First-principles data

orthorhombic SnWO<sub>4</sub>(010)/t-HfO<sub>2</sub>(100) interface | r²SCAN+rVV10 with HSE06 band edges | valence offset (film less substrate) 1.23 eV | conduction offset (film less substrate) -3.30 eV
tetragonal CaZn<sub>2</sub>Al<sub>2</sub> (I4/mmm) | DFT-r2SCAN | volume 19.0 Å³/atom
tetragonal InAgGeS4 (I-4, no. 82) | r²SCAN+rVV10 | electron density of states mass 0.26 m_e | effective density of conduction states at 300 K 3.4e+18 per cm³ | distance to the next conduction band 1.32 eV | hole mass 2.0 m_e | hole density of states mass 4.7 m_e | effective density of valence states at 300 K 2.6e+20 per cm³
Na(110) bonded to Sr-terminated SrZrO<sub>3</sub>(101) | r²SCAN+rVV10 (remark: this method failed a lab check: a work of adhesion's change between two substrates) | work of separation 0.60 J/m² | work of adhesion (at most twice the metal's surface energy) 0.53 J/m² | contact angle 0 degrees
ganomalite-type Ca<sub>2</sub>Pb<sub>3</sub>Si<sub>3</sub>O<sub>11</sub> | DFT-HSE06 | theoretical band gap 4.18 eV
TlBaPSe4 (P21/m) | r²SCAN+rVV10 | distance to the next valence band 0.08 eV
Mn2F3I (Cm) | rVV10 (remark: not the ground state) | lowest optical phonon at the zone centre (negative if imaginary) -43.36 cm⁻¹
monoclinic AlSbO<sub>4</sub> (P2/c) | r²SCAN, Reuss's bound at 300 K | Reuss bulk modulus at 300 K by r2SCAN 212.6 GPa
orthorhombic Ba<sub>3</sub>Te<sub>2</sub>Se (Immm), electrons | HSE06+SOC | Seebeck coefficient at 300 K (doping 1e+18 per cm³) -489 μV/K | Seebeck coefficient at 300 K (doping 1e+19 per cm³) -294 μV/K | Seebeck coefficient at 300 K (doping 1e+20 per cm³) -120 μV/K | Seebeck coefficient at 300 K (doping 1e+21 per cm³) -30 μV/K
rhombohedral Sr<sub>2</sub>IrNi (R3m) | PET-OMat-S (machine-learned potential) | volume 31.3 Å³/atom
ordered Hf<sub>0.5</sub>Zr<sub>0.5</sub>O<sub>2</sub> (Pc), vacant hafnium site next to a tantalum-for-hafnium substitution, an ordered alloy | DFT-HSE06 (remark: v_Hf can rearrange into a lower defect) | binding energy (positive if they attract) (Fermi level at mid-gap) 0.83 eV
tetragonal LaPtGa<sub>2</sub>Al<sub>4</sub> (P4/mmm) | DFT-r2SCAN | reflectance (450 nm) 50 % | reflectance (550 nm) 51 % | reflectance (633 nm) 51 % | reflectance (650 nm) 51 %